Calculated properties

- La2PdPt6B (R-3m): DFT-r2SCAN absorption of a small sphere in water (400 to 700 nm) 17 μm²/μm³, absorption of a small sphere in water (700 to 1350 nm) 5.5 μm²/μm³
- BSi2P (I-42d, #122), at 4 GPa: DFT-HSE06 lowest optical phonon at the zone centre (negative if imaginary) 211.0 cm⁻¹
- Y3SnTe2 (Immm, #71): r²SCAN+rVV10 bulk modulus 63 GPa
- CaLa2RuO6 (P2_1/c, #14): DFT-r2SCAN electrons per atom (filled shells, La 5d) 1.2, band centre from the valence band top (filled shells, La 5d) -4.26 eV, electrons per atom (filled shells, La 4f) 0.2, band centre from the valence band top (filled shells, La 4f) -3.31 eV, electrons per atom (filled shells, Ru 4d) 5.8, band centre from the valence band top (filled shells, Ru 4d) -3.95 eV
- VZnAl2 (I-4m2, #119): HISS lowest optical phonon at the zone centre (negative if imaginary) 178.5 cm⁻¹
- Sr4FeSbO8 (110) (Cmmm, #65), terminated by a half-occupied layer of Fe over Sr, from the bulk band edges: r²SCAN+U surface electron affinity 1.25 eV
- RbLiWO4 (I-4): PET-OMat-S (machine-learned potential) lowest optical phonon at the zone centre (negative if imaginary) 60.51 cm⁻¹
- Ag2SiSe3 (Cmc2_1, #36), point defect Bi_{Se}: r²SCAN+rVV10, against HSE06's band edges defect's donor level, below the conduction-band bottom 1.17 eV, defect's acceptor level, above the valence-band top 0.99 eV, defect's deepest level, from the nearer band edge 0.50 eV, peak of the defect's emission 0.68 eV, defect's classical barrier to capture 0.38 eV
- C3H5N3O8 (Cmc2_1, #36), at 2 GPa: HISS computed smallest direct gap 6.488 eV
- NbSeBr (R3m, #160): DFT-r2SCAN effective density of valence states at 300 K 6.4e+20 per cm³, distance to the next valence band of its spin 0.07 eV, distance to the valence top of the other spin 0.24 eV
- Cu2ZnSiSe3S (Cm, #8): DFT-r2SCAN (remark: signs depend on the cell's orientation) second-harmonic coefficient (d32) 21.5 pm/V, second-harmonic coefficient (d31) -13.2 pm/V, second-harmonic coefficient (d33) 8.06 pm/V, second-harmonic coefficient (d11) 5.67 pm/V, second-harmonic coefficient (d13) -1.09 pm/V, second-harmonic coefficient (d12) 0.03 pm/V
- Sr3Al2Ge2 (Immm, #71), CB electrons: r²SCAN + spin-orbit coupling (remark: The undoped crystal's own electrons and holes change the coefficient by 10 μV/K or more up to 10²¹ per cm³ at 300 K, up to 10²¹ at 600 K and up to 10²¹ at 900 K, and the second set's often at heavier doping and lower temperature too. Those values hang on the overlap, and on giving electrons and holes the same relaxation time. r2SCAN can close a real gap. HSE06 gives these bands no gap) highest power factor over relaxation time (300 K) 0.041 ×10¹⁰ W/(m K² s), highest power factor over relaxation time (600 K) 0.25 ×10¹⁰ W/(m K² s), highest power factor over relaxation time (900 K) 0.77 ×10¹⁰ W/(m K² s)